DFT results

| formula | space group | theory | result |
|---|---|---|---|
| RbV2(PO4)3 | C2 | r²SCAN+U | zz component of the Rb electric-field-gradient tensor in its principal axis system -8.24 ×10²¹ V/m²; EFG asymmetry (Rb) 0.06; absolute value of the nuclear quadrupole coupling constant of rubidium 26.6 MHz; highest-frequency Rb NQR line 13.3 MHz |
| CaRh2IrC | P4/mmm | DFT (r2SCAN) | zz component of the Ca electric-field-gradient tensor in its principal axis system 0.90 ×10²¹ V/m²; EFG asymmetry (Ca) 0.00; absolute value of the nuclear quadrupole coupling constant of calcium 0.888 MHz; highest-frequency Ca NQR line 0.190 MHz |
| Pd2Cu2As | C2/c | DFT (r2SCAN) | zz component of the Cu electric-field-gradient tensor in its principal axis system 1.91 ×10²¹ V/m²; EFG asymmetry (Cu) 0.72; absolute value of the nuclear quadrupole coupling constant of copper 10.2 MHz; highest-frequency Cu NQR line 5.51 MHz; zz component of the As electric-field-gradient tensor in its principal axis system 5.66 ×10²¹ V/m²; EFG asymmetry (As) 0.49 |
| Sr4BiNTe | I4mm | r²SCAN+rVV10 | zz component of the Bi electric-field-gradient tensor in its principal axis system -7.12 ×10²¹ V/m²; EFG asymmetry (Bi) 0.00; absolute value of the nuclear quadrupole coupling constant of bismuth 72.6 MHz; highest-frequency Bi NQR line 12.1 MHz; zz component of the N electric-field-gradient tensor in its principal axis system 2.02 ×10²¹ V/m²; EFG asymmetry (N) 0.00 |
| BaPdPtGa2 | I-4m2 | DFT (r2SCAN) | zz component of the Ba electric-field-gradient tensor in its principal axis system -14.3 ×10²¹ V/m²; EFG asymmetry (Ba) 0.00; absolute value of the nuclear quadrupole coupling constant of barium 81.9 MHz; highest-frequency Ba NQR line 40.9 MHz; zz component of the Pd electric-field-gradient tensor in its principal axis system 5.22 ×10²¹ V/m²; EFG asymmetry (Pd) 0.00 |
| K2SnF6 | P-3m1 | DFT (r2SCAN) | zz component of the F electric-field-gradient tensor in its principal axis system 10.7 ×10²¹ V/m²; EFG asymmetry (F) 0.11 |
| Cs2Pb(CO3)2 | R-3m | DFT (r2SCAN) | zz component of the C electric-field-gradient tensor in its principal axis system 2.89 ×10²¹ V/m²; EFG asymmetry (C) 0.00; zz component of the O electric-field-gradient tensor in its principal axis system -12.9 ×10²¹ V/m²; EFG asymmetry (O) 0.95; absolute value of the nuclear quadrupole coupling constant of oxygen 7.99 MHz; highest-frequency O NQR line 2.13 MHz |
| Sc2Sn | Pnma | DFT (r2SCAN) | zz component of the Sn electric-field-gradient tensor in its principal axis system 10.8 ×10²¹ V/m²; EFG asymmetry (Sn) 0.55 |
| Tl2ZrI4Br2 | C2/m | r²SCAN+rVV10 | zz component of the Tl electric-field-gradient tensor in its principal axis system -4.55 ×10²¹ V/m²; EFG asymmetry (Tl) 0.18; zz component of the Zr electric-field-gradient tensor in its principal axis system -5.51 ×10²¹ V/m²; EFG asymmetry (Zr) 0.14; absolute value of the nuclear quadrupole coupling constant of zirconium 23.5 MHz; highest-frequency Zr NQR line 7.01 MHz |
| Ca2Pt4Al3 | Cmce | DFT (r2SCAN) | zz component of the Ca electric-field-gradient tensor in its principal axis system 0.92 ×10²¹ V/m²; EFG asymmetry (Ca) 0.44; absolute value of the nuclear quadrupole coupling constant of calcium 0.903 MHz; highest-frequency Ca NQR line 0.190 MHz |
| B-Ta2O5 | - | DFT (r2SCAN) | zz component of the Ta electric-field-gradient tensor in its principal axis system 12.4 ×10²¹ V/m²; EFG asymmetry (Ta) 0.57; absolute value of the nuclear quadrupole coupling constant of tantalum 949 MHz; highest-frequency Ta NQR line 196 MHz |
| spinel MgSc2Te4 | - | r²SCAN+rVV10 | zz component of the Mg electric-field-gradient tensor in its principal axis system 0.00 ×10²¹ V/m²; zz component of the Sc electric-field-gradient tensor in its principal axis system 0.51 ×10²¹ V/m²; EFG asymmetry (Sc) 0.00; absolute value of the nuclear quadrupole coupling constant of scandium 2.74 MHz; highest-frequency Sc NQR line 0.586 MHz; zz component of the Te electric-field-gradient tensor in its principal axis system 6.00 ×10²¹ V/m² |
| Ni2PtCu2Ga2 | C2/m | DFT (r2SCAN) | zz component of the Ni electric-field-gradient tensor in its principal axis system -1.52 ×10²¹ V/m²; EFG asymmetry (Ni) 0.84; absolute value of the nuclear quadrupole coupling constant of nickel 5.95 MHz; highest-frequency Ni NQR line 3.31 MHz; zz component of the Cu electric-field-gradient tensor in its principal axis system 2.25 ×10²¹ V/m²; EFG asymmetry (Cu) 0.32 |
| Mg6AgAu | P-6m2 | DFT (r2SCAN) | zz component of the Ag electric-field-gradient tensor in its principal axis system -1.17 ×10²¹ V/m²; EFG asymmetry (Ag) 0.00 |
| CsTlGe2F6 | C2/c | DFT (r2SCAN) | zz component of the Cs electric-field-gradient tensor in its principal axis system -2.85 ×10²¹ V/m²; EFG asymmetry (Cs) 0.58; absolute value of the nuclear quadrupole coupling constant of cesium 0.236 MHz; highest-frequency Cs NQR line 0.049 MHz; zz component of the Tl electric-field-gradient tensor in its principal axis system 3.60 ×10²¹ V/m²; EFG asymmetry (Tl) 0.07 |
| KSr3IrO6 | R-3c | DFT (r2SCAN) | zz component of the K electric-field-gradient tensor in its principal axis system -7.31 ×10²¹ V/m²; EFG asymmetry (K) 0.00; absolute value of the nuclear quadrupole coupling constant of potassium 10.7 MHz; highest-frequency K NQR line 5.33 MHz; zz component of the Sr electric-field-gradient tensor in its principal axis system -9.55 ×10²¹ V/m²; EFG asymmetry (Sr) 0.29 |